{"formula": "tetragonal Cd3BeTe4", "sg": "I-42m", "case": "Te-on-Cd antisite defect (Te_Cd), site 2a at 0 0 0", "xc": "r²SCAN+rVV10 with HSE06 band edges", "no-phonon line energy for hole trapping by the defect in charge state -1 [eV]": 1.35, "relaxation energy for hole capture in charge state -1 [eV]": 0.74, "⟨ħω⟩ (h⁺ capture, initial q = -1) [meV]": 12, "lower bound on the HR factor for hole capture at charge -1": 62.4, "ΔEb (classical, nonradiative hole capture, q = -1) [eV]": 0.13, "peak photon energy emitted if hole capture by the -1 charge state is radiative [eV]": 0.62}
{"formula": "LiMg2InSe4", "sg": "Pmn21", "case": "Zn on In's site", "xc": "r²SCAN+rVV10 with HSE06 band edges", "remark": "further charges may be stable", "zero-phonon line for electron capture in charge state 0 [eV]": 2.20, "dFC (electron capture, initial charge state 0) [eV]": 0.71, "avg. phonon energy (e⁻ capture at q = 0) [meV]": 26, "lower bound on the HR factor for electron capture at charge 0": 27.8, "classical activation energy for non-radiative electron capture by a centre of charge 0 [eV]": 0.78, "photoluminescence peak energy for radiative recombination of a conduction-band electron with the defect in charge state 0 [eV]": 1.49}
{"formula": "zinc-blende beryllium monosulfide", "sg": "F-43m", "case": "native S interstitial (S_i)", "xc": "r²SCAN with HSE06 band edges", "zero-phonon line for electron capture in charge state +1 [eV]": 3.22, "dFC (electron capture, initial charge state +1) [eV]": 0.41, "avg. phonon energy (e⁻ capture at q = +1) [meV]": 65, "lower bound on the HR factor for electron capture at charge +1": 6.3, "classical activation energy for non-radiative electron capture by a centre of charge +1 [eV]": 4.81, "photoluminescence peak energy for radiative recombination of a conduction-band electron with the defect in charge state +1 [eV]": 2.81}
{"formula": "ZnV2O6", "sg": "Pbcn", "case": "Si on V's site", "xc": "r²SCAN with HSE06 band edges", "remark": "further charges may be stable", "zero-phonon line for electron capture in charge state 0 [eV]": 2.19, "dFC (electron capture, initial charge state 0) [eV]": 0.87, "avg. phonon energy (e⁻ capture at q = 0) [meV]": 59, "lower bound on the HR factor for electron capture at charge 0": 14.9, "classical activation energy for non-radiative electron capture by a centre of charge 0 [eV]": 0.50, "photoluminescence peak energy for radiative recombination of a conduction-band electron with the defect in charge state 0 [eV]": 1.32}